DFT results

## GaTi4Se8 in No. 216
r2SCAN results
mass density: 5.13 g cm⁻³